DFT results

With r2SCAN, we obtain for Cu2 S3 Si1 Te1 Zn1 in Cm, monoclinic (remark: signs depend on the cell's orientation) an electronic term of the EO tensor element r51 of -1.41 pm/V, an electronic term of the EO tensor element r13 of -1.47 pm/V, an electronic term of the EO tensor element r53 of -0.73 pm/V, an electronic term of the EO tensor element r33 of -1.04 pm/V, an electronic term of the EO tensor element r31 of -0.69 pm/V and an electronic term of the EO tensor element r11 of -0.24 pm/V.
Calculations on Bi2 Hf3 Zn1 Zr3 in P-62m, hexagonal with r2SCAN yield a ρ × λ (worst axis) of 78.4 ×10⁻¹⁶ Ω m².
With r2SCAN with HSE06's shift, we obtain for amorphous Al2O3–Nb2O5–TiO2 (83.8 mol% Al2O3, 6.7 mol% Nb2O5, 9.5 mol% TiO2) (remark: a learned potential made the glass) a calculated Tauc band gap of 4.468 eV and an optical constant n at 633 nm of 1.772.
With r2SCAN+U, we obtain for Mg2 O12 Pb2 Tl1 V3 in I41/acd, tetragonal a magnetization M of 0.0 μB/atom.
With r2SCAN, we obtain for Ce1 O2 Sb2 U1 Zn2 in P4mm, tetragonal a Sb 5p electron count per atom (filled states) of 4.3, a DOS-weighted average of E − E_F over occupied Sb 5p states of -3.41 eV, an O 2p electron count per atom (filled states) of 4.7 and a DOS-weighted average of E − E_F over occupied O 2p states of -5.52 eV.
With r2SCAN, we obtain for face-centered cubic osmium a bulk modulus of 421 GPa. Experiment gives Os (hcp, P63/mmc) a bulk modulus of 380 GPa.
With r2SCAN, we obtain for Ti2NiSi2 in C2/m a real permittivity ε′ at 633 nm of 2.3 and an optical dielectric constant (imaginary part, 633 nm) of 19.
With HSE06, we obtain for La1 O12 Ta2 Y4 in Cm, monoclinic (remark: doubtful: a missing or small moment may come from starting with too little spin, or none) a density of states within about 0.4 eV of the Fermi energy of 0.061 states/eV per atom.
With r2SCAN, we obtain for Zr2Zn3Al in P63/mmc a V/N of 17 A^3/atom.
With r2SCAN+rVV10, we obtain for Al4 Mn2 Sc1 in I4/mmm, tetragonal a V/N of 15 A^3/atom.
Calculations on gamma-CuTi-type TiAg with PBEsol+DMFT yield a max. long-lived d moment (PM state) of 0.087 Bohr magnetons, a maximum instantaneous local moment of a d shell of 1.673 Bohr magnetons and a quasiparticle mass enhancement 1/Z of 1.134.
With r2SCAN, we obtain for Au4 Ca2 Ge1 Zn3 in P-4m2, tetragonal an absorption cross section per particle volume (C_abs/V) for a small sphere immersed in water, 400 to 700 nm of 21 μm²/μm³ and an absorption cross section per particle volume (C_abs/V) for a small sphere immersed in water, 700 to 1350 nm of 3.1 μm²/μm³.
Calculations on Nb1 P1 Pd1 in Pnma, orthorhombic with r2SCAN yield an unscreened Drude plasma energy of 2.66 eV, a lowest bare plasma energy over all polarisations of 2.48 eV, a position of the lowest plasmon resonance of 21.28 eV, a percentage of solar radiation absorbed by an opaque slab of 46 %, a daylight transmittance of a 10 nm film of 25 % and a hyperbolic bandwidth of 0.00 eV.
Calculations on a Cd vacancy defect in Cd1 Ga4 P4 S1 in R3m, rhombohedral with r2SCAN with HSE06 band edges (remark: further charges may be stable) yield an emission FWHM at 300 K for electron capture in charge state -1 of 0.35 eV.
With r2SCAN+rVV10, we obtain for CsPbDyI6 in P312 (remark: 4f levels left out) an E_above_hull of 46 meV per atom, a density of 4.68 g/cc and a SOC-corrected formation energy of -1.298 eV per atom.
With r2SCAN+rVV10 with HSE06 band edges, we obtain for I4/mmm ZrH2(101) on P-3m1 HfSe2(0001) (remark: this method failed a lab check: a barrier's change between two metals on one substrate) an n-SBH of 0.17 eV and a p-SBH of 0.83 eV.